the cobalt scandium oxide CoSc$_{2}$O (space group R$\bar{3}$m) (-1% [0001] uniaxial strain) was studied in HSE06 hybrid DFT, where its mean atomic volume equals 13.4 Å³/atom. C5H5CuN4 (space group Pca21) was studied in r2SCAN with spin–orbit coupling, where its VB spin splitting equals 3 meV and its spin splitting of the conduction band equals 0.00 meV. Within DFT (PBEsol), the calcium lead telluride CaPbTe$_{2}$ (space group P4/mmm) is found to have a mean atomic volume of 32.4 Å³/atom. Within r2SCAN+rVV10, RbTlGeSeS$_{2}$ (space group C2/m) is found to have a m*$_{h}$,b of 0.37 m_e, a hole effective mass at 4 degrees from the crystallographic a direction of 2.8 m_e and a m$_{h}$ at 4° to the (001) plane normal of 7.9 m_e.